Simulation summary

Compound & Symmetry & Functional & Remark & Result \\
\hline
rhombohedral CoAlO$_{3}$ & R$\bar{3}$, No. 148 & PET-OMat-S (machine-learned potential) & - & unit-cell volume (hexagonal axes, Z = 6) 262.2 Å³; volume per atom 8.739 Å³ \\
tetragonal Lu$_{4}$ZrAg$_{5}$ & P4/mmm, No. 123 & HSE06 & - & volume of the conventional unit cell 223.4 Å³; number of atoms in the cell 10 \\
SrMnRuGe2 & P4/nmm & r2SCAN & - & unit cell volume 197.2 Å³; number of formula units Z 2 \\
tetragonal Ti$_{5}$AuAl$_{2}$ & I4/mmm, No. 139 & r2SCAN & - & conventional cell volume (Z = 2) 265.1 Å³ \\
hafnium indium carbide MAX phase & - & optB88-vdW & - & cell volume (8 atoms) 141.0 Å³ \\
tetragonal Cu$_{3}$Hg$_{2}$Al$_{2}$ & I4/mmm, No. 139 & r2SCAN & - & unit cell volume 220.8 Å³; number of formula units Z 2; volume per atom 15.77 Å³ \\
tetragonal GaIn$_{2}$PAs$_{2}$ & I$\bar{4}$m2, No. 119 & PET-OMat-S (machine-learned potential) & - & conventional cell volume 319.3 Å³; number of formula units Z 2 \\
tetragonal Tl$_{2}$HgGeTe$_{4}$ & I$\bar{4}$2m, No. 121 & r2SCAN & - & cell volume V (16 atoms) 525.9 Å³ \\
CuBi & Pmma & optB86b-vdW & - & cell volume V (8 atoms) 173.8 Å³ \\
monoclinic yttria & - & MACE-MPA-0 (machine-learned potential) & - & cell volume 423.7 Å³; number of atoms in the cell 30 \\
tetragonal Zn$_{3}$SnSe$_{4}$ & I$\bar{4}$2m, No. 121 & PET-OMat-S (machine-learned potential) & - & unit-cell volume 431.8 Å³; number of formula units Z 2 \\
orthorhombic TiWSi$_{2}$O$_{8}$ & Imm2, No. 44 & SOGGA & doubtful & unit cell volume (Z = 2) 222.3 Å³ \\